DFT results

HfTiAl3C4 in P-6m2; PBEsol; volume of the unit cell: 200.4 Å³; number of formula units Z: 2
rhombohedral RbLaO2 in R-3m; r2SCAN+rVV10; volume of the unit cell (hexagonal axes, Z = 3): 233.8 Å³; volume per atom: 19.48 Å³
trigonal BaAlAs2O8 in P-3m1; r²SCAN; volume of the unit cell: 177.5 Å³; number of formula units Z: 1
Pd7PbAs2 in I4/mmm; PET-OMat-S (machine-learned potential); volume of the unit cell: 345.2 Å³; number of formula units Z: 2
hexagonal RbY2AgS4 in P-6m2; BEEF-vdW; volume of the unit cell: 201.9 Å³; number of formula units Z: 1
cubic HgSnBi2 in Fm-3m; r²SCAN; volume of the unit cell: 460.9 Å³; number of atoms in the cell: 16
Sc8PtSn2 in C2/m; r²SCAN; volume of the unit cell: 508.0 Å³; number of formula units Z: 2
orthorhombic dicobalt carbide in Pnnm; SevenNet-0 (machine-learned potential); volume of the unit cell: 54.85 Å³; number of formula units Z: 2; volume per atom: 9.141 Å³
hexagonal Ca2NiSi3 in P-62m; r²SCAN; volume of the unit cell (18 atoms): 352.8 Å³
orthorhombic Sr2ZnHfSe5 in Cmc2_1; r2SCAN+rVV10; volume of the unit cell (Z = 4): 913.0 Å³
monoclinic PtPdAu2 in P2/m; PBEsol; volume of the unit cell: 189.7 Å³; number of formula units Z: 3; volume per atom: 15.81 Å³
orthorhombic MgCd2Te3 in Imm2; r²SCAN; volume of the unit cell: 416.6 Å³; number of formula units Z: 2; volume per atom: 34.72 Å³
orthorhombic Ag3InBi2 in Cmcm; r2SCAN+rVV10; volume of the unit cell (24 atoms): 582.7 Å³
Ni2PtPd in P4/mmm; MACE-MPA-0 (machine-learned potential); volume of the unit cell: 53.23 Å³; number of atoms in the cell: 4
rhombohedral potassium iodate; HSE06; volume of the unit cell (hexagonal axes): 276.9 Å³; number of formula units Z: 3
tetragonal Ta4Rh in I4/m; SevenNet-l3i5 (machine-learned potential) (remark: doubtful: it relaxed to a cell whose proportions differ from the given one's by over 8%); volume of the unit cell (Z = 2): 176.2 Å³
hexagonal ordered Hg0.5Zn0.5S in P6_3mc; PET-OMat-S (machine-learned potential); volume of the unit cell (8 atoms): 187.3 Å³
hexagonal ordered BaHfSe1.5Te1.5 in P-6m2; MACE-MPA-0 (machine-learned potential); volume of the unit cell (10 atoms): 324.4 Å³
rhombohedral C3H in R-3m; r2SCAN+rVV10; volume of the unit cell (hexagonal axes): 144.7 Å³; number of atoms in the cell: 24
trigonal barium zincate in P3_121; PBEsol; volume of the unit cell (Z = 3): 199.5 Å³
Nb2Zn3Al3 in Pmmm; PBEsol; volume of the unit cell: 119.8 Å³; number of atoms in the cell: 8
monoclinic Sc2B3N5 in C2; r²SCAN; volume of the unit cell: 192.2 Å³; number of formula units Z: 2
C15 RbBi2; r2SCAN+rVV10; volume of the unit cell (Z = 8): 872.2 Å³; volume per atom: 36.34 Å³
orthorhombic TaNS in Pmmn; r²SCAN; volume of the unit cell (6 atoms): 108.2 Å³
MgGa2N2 in P3m1; r²SCAN; volume of the unit cell: 63.75 Å³; number of formula units Z: 1
tetragonal TaNi2Ag in P4/mmm; PBEsol; volume of the unit cell (Z = 1): 55.45 Å³
tetragonal tantalum nitride in I4_1md; r²SCAN; volume of the unit cell (Z = 4): 86.16 Å³; volume per atom: 10.77 Å³
monoclinic PtCo3Sn2Si2 in Pm; PBEsol; volume of the unit cell (Z = 1): 118.2 Å³
orthorhombic RuNi3Si2 in Pmc2_1; PBEsol; volume of the unit cell (12 atoms): 136.5 Å³
rhombohedral ordered Cd0.5Hg0.5S in R3m; PET-MAD-S 1.6 (machine-learned potential); volume of the unit cell (hexagonal axes): 618.3 Å³; number of atoms in the cell: 24; volume per atom: 25.76 Å³
corundum-type titanium(III) oxide; PBEsol; volume of the unit cell (hexagonal axes): 306.1 Å³; number of formula units Z: 6
Ag2CuGeS4 in I-4; SevenNet-l3i5 (machine-learned potential); volume of the unit cell: 343.6 Å³; number of formula units Z: 2